Simulation summary

r2SCAN+rVV10 run on RbTlThCl6 in P-31c finished: field gradient Vzz (Rb) = 2.25 ×10²¹ V/m², field gradient's asymmetry (Rb) = 0.00, quadrupole coupling size (Rb) = 7.27 MHz, highest NQR line (Rb) = 3.63 MHz, field gradient Vzz (Tl) = 7.07 ×10²¹ V/m², field gradient's asymmetry (Tl) = 0.00